Computed values

Compound  Symmetry  Case  Method  Remark  Result  experiment
C4H12FeN10S4  P-1  -  r²SCAN+rVV10 shifted to the HSE06 gap  -  RI (long-wavelength limit) 1.87; clamped-ion dielectric permittivity ε(∞) 3.51; refractive index n (λ = 589 nm) 1.92; optical anisotropy Δn in the long-wavelength limit 0.191; optical anisotropy Δn (589 nm) 0.216; ν_d 29  -
RbTcF6  R-3m  -  DFT-HSE06  -  calculated energy band gap 2.00 eV  -
Mg3Ag4In  P4/mmm  -  DFT-r2SCAN  -  EFG tensor eigenvalue V_zz for Ag 0.65 ×10²¹ V/m²; η of the EFG at Ag 0.04; EFG tensor eigenvalue V_zz for In 0.85 ×10²¹ V/m²; η of the EFG at In 0.00; absolute value of the nuclear quadrupole coupling constant of indium 15.9 MHz; highest NQR transition frequency for In 2.66 MHz  -
Bi3InO6  R-3  -  DFT-r2SCAN  -  ω_max 632 1/cm; phonon band centre 252 1/cm; first-moment Debye temperature 484 K; width of the largest phonon bandgap 0 1/cm; phonon zero-point energy E_ZP 46.9 meV atom⁻¹; mass-specific isochoric heat capacity at 298 K 0.255 J/g·K  -
In2AlBAs4  Amm2  ε_biax = +1.5% in the (001) plane  PBEsol+D3(BJ)  -  calculated energy band gap 0.00 eV  -
Cs2HgPo2  C2/m  -  DFT-PBEsol  -  m_e* 0.26 m₀  -
hexagonal Zr5Si3 (10-11)/rhombohedral RbHoSe2 (10-14) Schottky contact  -  -  r²SCAN+rVV10 with HSE06 band edges  this method failed a lab check: a barrier's change between two metals on one substrate; 4f levels left out  Schottky barrier Φ_n 0.52 eV; Schottky barrier Φ_p 2.05 eV  -
YNi2Ga3  Cmcm  -  DFT-r2SCAN  -  interband contribution to ε_2 at 0.5 eV 44; interband contribution to ε_2 at 0.75 eV 31; interband contribution to ε_2 at 1 eV 27; interband contribution to ε_2 at 1.25 eV 29; interband contribution to ε_2 at 1.5 eV 25; interband contribution to ε_2 at 2 eV 15  -
LaNbO4  I4_1/amd  -  r²SCAN+rVV10  -  density 5.00 g/cm^3; energy relative to competing phases 101 meV atom⁻¹; cohesive energy of the solid 7.10 eV per atom  LaNbO4 (monoclinic, C2/c): density = 5.906 g/cm³ (powder, X-ray density, XRD unit cell)
hexagonal Zr (0001) deposited on hexagonal SrAg5 (0001)  -  -  r²SCAN+rVV10  -  work per unit area to separate the interface into two free surfaces 2.85 J m-2; minimum atom–atom distance between film and substrate 2.91 Å; contact potential difference Φ(Zr) − Φ(SrAg5) 0.185 eV  -
Cs2LiYBi2  Ibam  -  r²SCAN+rVV10  -  valence-band separation E_v1 − E_v2 0.47 eV  -
Hf4PtN2  Cmcm  -  DFT-r2SCAN  -  average interband contribution to Im(ε) in the 800–2500 nm range 32  -
LaAg2Sn2  P2_1/m  119Sn Mössbauer spectrum  DFT-r2SCAN  -  mean isomer shift δ with respect to CaSnO3 or SnO2 1.93 mm/s  -
FeMo2S4  C2/c  (2 0 -1) face, terminated by half a plane of S, with half a plane of S, Fe, Fe, Mo, Mo, 2 S, half a plane of S, 2 S, 2 S, Mo, Mo, Fe, Fe, Mo, Mo, 2 S, 2 S and 2 S beneath, from the bulk band edges  DFT-r2SCAN  -  surface electron affinity (EA) 4.50 eV  -
C11H8O3  P-1  -  r²SCAN+rVV10  -  C 2p electron count per atom (filled states) 2.7; centroid of the occupied C 2p PDOS (E_VBM = 0) -4.95 eV; H 1s electron count per atom (filled states) 0.7; centroid of the occupied H 1s PDOS (E_VBM = 0) -5.44 eV; O 2p electron count per atom (filled states) 4.4; centroid of the occupied O 2p PDOS (E_VBM = 0) -3.79 eV  -
stannite Cu2HgGeTe4  -  -  vdW-DF-cx  doubtful: it includes the strain energy of another functional's geometry  formation energy -0.04 eV per atom  -
ScWO4  Cmmm  (0 1 0) face, film 6.9 angstroms in thickness  DFT-HSE06  -  calculated energy band gap 0.00 eV  -
NaLiTa2Se4  P-3m1  -  DFT-r2SCAN  -  absolute value of the nuclear quadrupole coupling constant of lithium 0.046 MHz; highest NQR transition frequency for Li 0.023 MHz; EFG tensor eigenvalue V_zz for Ta -8.44 ×10²¹ V/m²; η of the EFG at Ta 0.00; absolute value of the nuclear quadrupole coupling constant of tantalum 647 MHz; highest NQR transition frequency for Ta 139 MHz  -
HfZrO4  Pc  silicon substituting for hafnium adjacent to aluminum substituting for hafnium (Si_Hf–Al_Hf), chemically ordered alloy  DFT-r2SCAN  the host may rearrange around Al_Hf–Si_Hf(+2); the host may rearrange around Al_Hf(+1)  E_bind for (Al_Hf-Si_Hf)^{2+} formed from Al_Hf^{+} + Si_Hf^{+} (energy cost of separating the pair) 0.78 eV  -
TiTa2O6  C2/m  -  r²SCAN+U  -  elastic constant C46 20.5 GPa  -
MnNiRhSn  I-4m2  -  DFT-r2SCAN  -  net spin moment 1.20 Bohr magnetons per atom  MnNiRhSn (L2_1 Heusler, Fm-3m): saturation moment per atom = 1.01 μB
TlCoTiS3  P21/m  -  DFT-r2SCAN  -  Tl 6s electron count per atom (filled states) 1.8; centroid of the occupied Tl 6s PDOS (E_VBM = 0) -5.19 eV; Tl 6p electron count per atom (filled states) 0.9; Co 3d electron count per atom (filled states) 7.6; centroid of the occupied Co 3d PDOS (E_VBM = 0) -2.50 eV; Ti 3d electron count per atom (filled states) 2.7  -
TiF  R-3m  -  r²SCAN+U+rVV10  -  formation energy -2.25 eV per atom  -
a-Ge6As14Te80 (at.%)  -  -  r²SCAN+D3  a learned potential made the glass  ΔE_form 0.102 eV per atom  -
tetragonal Ni3P (110) deposited on rhombohedral Y6WO12 (10-11)  -  -  r²SCAN+rVV10  -  minimum atom–atom distance between film and substrate 1.90 Å; interface dipole Δ 1.01 eV  -
C14H12F2MgO6  P2_1/c  -  r²SCAN+rVV10  -  elastic constant C46 3.0 GPa  -
AgBi2SnSe4  P2/m  -  r²SCAN+rVV10  -  shortest Ag–Se bond length 2.92 Å; shortest Bi–Se bond length 2.94 Å; shortest Sn–Se bond length 2.95 Å  -
Na2MgSi3O8  P2_1  -  DFT-HSE06  -  calculated energy band gap 6.22 eV  -
K4Ce3MnSe8  R-3m  -  r²SCAN+rVV10  -  mean Bader basin volume V_Bader of K 21.5 Å³; mean Bader basin volume V_Bader of Ce 20.5 Å³; mean Bader basin volume V_Bader of Mn 14.1 Å³; mean Bader basin volume V_Bader of Se 38.5 Å³  -
PtAlSi  F-43m  -  DFT-r2SCAN  -  optical transmission window width above the lowest-energy plasmon 0.00 eV; hyperbolic window width ΔE 0.00 eV; C* (CIE L*C*h) 43; L* value 70; a* value 33; CIELAB b* 27  -
KY(NH2)4  C2/c  -  r²SCAN shifted to the HSE06 gap  -  E_onset (direct absorption, α = 1/μm) 4.36 eV; calculated absorption onset energy minus bandgap 0.11 eV; E_onset (direct absorption, α = 10/μm) 5.67 eV; α_dir(589 nm) 0.00 per μm; ideal PCE at 0.5 μm absorber thickness (direct transitions only) 0.0 %  -
ZrNiGe  Pnma  electrons  r²SCAN + spin-orbit coupling  The undoped crystal's own electrons and holes change the coefficient by 10 μV/K or more up to 10²¹ per cm³ at 300 K, up to 10²¹ at 600 K and up to 10²¹ at 900 K, and the second set's often at heavier doping and lower temperature too. Those values hang on the overlap, and on giving electrons and holes the same relaxation time. HSE06 gives these bands no gap  absolute Seebeck coefficient S(T = 900 K) at doping level N = 1e+18 cm⁻³ -57 uV/K; absolute Seebeck coefficient S(T = 900 K) at doping level N = 1e+19 cm⁻³ -57 uV/K; absolute Seebeck coefficient S(T = 900 K) at doping level N = 1e+20 cm⁻³ -60 uV/K; absolute Seebeck coefficient S(T = 900 K) at doping level N = 1e+21 cm⁻³ -80 uV/K  -